First-principles data

Within SCAN, Ir5Al6 (space group Immm, No. 71) is found to have a calculated bandgap energy of 0.00 eV.

Rh6CuNiAl4 (space group I4/mmm) (+1.2% biaxial strain in the (001) plane) was studied in PBEsol+DMFT, where its max. long-lived d moment (PM state) equals 0.781 μB and its largest equal-time local magnetic moment of any d shell equals 1.153 μB.

Tl4GeSe4 (space group P-421c, No. 114) was studied in HSE, where its atomic volume equals 34.3 Å^3/atom.

Hg3As2Cl2 (space group P-1, No. 2) was studied in TPSSh, where its calculated largest energy gap near the Fermi level equals 1.510 eV and its calculated E_gap (HOMO-LUMO) equals 1.510 eV.